Calculated properties

Task: estimate the HSE06 result for SnGe7 (Pmm2).
Answer: unit cell volume 194.8 Å³ and number of atoms in the cell 8

Q: What does r²SCAN+U give for FeLaO6SnSr (P21)?
A: The cell volume is 256.2 Å³ and the number of formula units Z is 2.

Q: What does PET-MAD-S 1.6 (machine-learned potential) give for SrCaMg4Si2Sn2 (Amm2)?
A: The unit cell volume is 489.7 Å³ and the number of formula units Z is 2.

Q: What does PET-OMat-S (machine-learned potential) give for NbCoSi (F-43m)?
A: The unit cell volume is 179.9 Å³ and the number of formula units Z is 4.